Computed values

According to PBEsol, rhombohedral Pb2Cr3Mo3 (space group R32, No. 155) (remark: doubtful; another spin order may be lower) has a magnetic moment of 2.37 μB per formula unit.

According to r2SCAN, tetragonal Ga3ZnSb4 (space group I-42m, No. 121) has a total magnetic moment of 0.00 μB per formula unit.